DFT results

- GaIrSe3 in Pnma: r2SCAN meta-GGA electron mass (along a) 0.91 m_e, electron mass (along b) 0.94 m_e, electron mass (along c) 1.2 m_e
- AlHfVO6 in Pna21: r2SCAN+rVV10 energy of formation -3.2 eV/atom
- ordered Nb3In0.75Al0.25 in Pmmm: r2SCAN meta-GGA electrons per atom (filled shells, Nb 4d) 4.3, band centre from the Fermi level (filled shells, Nb 4d) -1.78 eV, electrons per atom (filled shells, In 5s) 1.0, band centre from the Fermi level (filled shells, In 5s) -6.51 eV, electrons per atom (filled shells, In 5p) 2.3, band centre from the Fermi level (filled shells, In 5p) -2.59 eV
- Y5Mg in Cm: r2SCAN meta-GGA plasma frequency 1.38 eV, rms Fermi velocity 1.50 ×10⁵ m/s, resistivity times mean free path 43.8 ×10⁻¹⁶ Ω m², lowest plasma frequency 1.07 eV, highest plasma frequency 1.71 eV, resistivity times mean free path along best axis 32.5 ×10⁻¹⁶ Ω m²
- Ba3SiO in Imma, neutral Ba-site vacancy (V_Ba) (site 1 of 2), 30-atom supercell: GGA-PBEsol (remark: doubtful: the moment doesn't fit the electron count, so bands are partly filled on this k-mesh) net spin moment of the cell 0.800 μB, largest spin moment on one atom 0.146 μB
- C40 tantalum disilicide in P6422: r2SCAN0 energy of formation -0.6 eV/atom; vs experiment: formation enthalpy = -27.9 kcal/mol (298 K)
- Ba2PN3 in Cmcm: r2SCAN meta-GGA volume 17 Å³/atom
- LiCuP3O9 in P-1: r2SCAN+U energy above hull 11 meV/atom, density 3.03 g/cm³